Formula & Symmetry & Method & Remark & Result \\
\hline
CoPt$_{2}$PdSi$_{4}$ & Pm, No. 6 & SevenNet-l3i5 (machine-learned potential) & - & unit cell volume (8 atoms) 115.1 Å³; volume per atom 14.39 Å³ \\
YNi2Ge2 & I4/mmm & vdW-DF-cx & - & unit cell volume (10 atoms) 158.9 Å³ \\
CaTiSb & P4/nmm & r2SCAN meta-GGA & - & unit cell volume 149.1 Å³; number of formula units Z 2; volume per atom 24.85 Å³ \\
HgSnBiAs & I2$_{1}$2$_{1}$2$_{1}$, No. 24 & r2SCAN meta-GGA & - & unit cell volume (16 atoms) 529.4 Å³; volume per atom 33.09 Å³ \\
W & Im-3m & r2SCAN meta-GGA & - & unit cell volume (2 atoms) 31.43 Å³; volume per atom 15.71 Å³ \\
MoNiSi & F$\bar{4}$3m, No. 216 & r2SCAN meta-GGA & - & unit cell volume (12 atoms) 173.4 Å³ \\
Sr$_{2}$Ga$_{2}$B$_{2}$O$_{5}$(BO$_{3}$)$_{2}$ & P$\bar{1}$, No. 2 & r2SCAN meta-GGA & - & unit cell volume (19 atoms) 204.2 Å³ \\
Rh & Fm$\bar{3}$m, No. 225 & r²SCAN, at 300 K with vibrations & - & unit cell volume (4 atoms) 55.32 Å³ \\
C9H13NO10 & P-1 & r²SCAN+rVV10 & - & unit cell volume 580.1 Å³; number of atoms in the cell 66 \\
Sr$_{2}$MgS$_{2}$I$_{2}$ & I4/mmm, No. 139 & HSE06 hybrid DFT & - & unit cell volume (Z = 2) 413.4 Å³ \\
Cu$_{2}$Co$_{2}$SnS$_{5}$ & C2, No. 5 & r2SCAN meta-GGA & - & unit cell volume (Z = 2) 379.8 Å³ \\
B1 ZrC & - & DFT (PBEsol) & doubtful & unit cell volume (8 atoms) 102.0 Å³ \\